Crystal  Symmetry  Functional  Result
tetragonal SrWO4 (strontium tungsten oxide)  No. 141  MACE-MPA-0 (machine-learned potential)  volume of the unit cell 426.0 Å³; number of atoms in the cell 24
rhombohedral Sc2Cs3Cl9  No. 167  r2SCAN+rVV10  volume of the conventional unit cell (hexagonal axes) 2453 Å³; number of formula units Z 6